r2SCAN meta-GGA run on V5FeRu4 in P4/mmm, tetragonal finished: λ_dip (reflectance) = 530 nm, minimum reflectance of the dip = 56 %
r2SCAN meta-GGA run on CaNbO3 in Pnma, orthorhombic finished: mean Bader charge on calcium atoms = 1.60 e, mean Bader charge on niobium atoms = 2.48 e, mean Bader charge on oxygen atoms = -1.36 e
r2SCAN meta-GGA run on CdGaIO6 in P-31c, trigonal finished: electron density-of-states effective mass = 0.32 mₑ, Nc at 300 K = 4.5e+18 per cm³, energy of the next conduction band above the lowest one = 1.34 eV, effective hole mass = 4.6 mₑ, mh* (DOS) = 13 mₑ, 300 K effective density of valence-band states NV = 1.2e+21 per cm³
r2SCAN meta-GGA run on HfRu5Ga4 in P4/mmm, tetragonal finished: interband ε2 averaged over 800–2500 nm = 16
PET-OMAD-S (machine-learned potential) run on Ag2HgSnS2Se2 in P1, triclinic finished: isotropic shear modulus μ (Hill approximation) = 12.96 GPa, E_VRH = 35.79 GPa, largest normal-mode wavenumber at the simulation cell's Brillouin-zone center = 328.3 cm⁻¹, Hill-averaged Poisson ratio = 0.381, polycrystalline longitudinal elastic wave velocity vl = 3.312 km s⁻¹, transverse acoustic velocity vT in polycrystalline form = 1.451 km s⁻¹
time-dependent LDA run on YCu2Sn2 in P4/nmm finished: main EELS peak energy (TDDFT) = 14.4 eV
r2SCAN with HSE06 band edges run on Sr9Cu2Zn4O14 in C2/m, monoclinic, Cu-on-Zn antisite (Cu_{Zn}), site 4i at 0.4 0 0.46 (remark: further charges may be stable) finished: number of unpaired electrons (q = 0) = 1, number of unpaired electrons (q = -1) = 0.00
r2SCAN+rVV10 run on LaGaSn in P3m1, trigonal finished: ΔEf = -0.8 eV per atom